Calculated properties

| crystal | space group | case | method | result |
|---|---|---|---|---|
| LuTiSn | I4/mmm | no spin | r2SCAN | shear modulus 43 GPa; Young's modulus 109 GPa |
| hexagonal Ru5Ir | #187 | - | PET-MAD-S 1.6 (machine-learned potential) | volume 14 Å³/atom |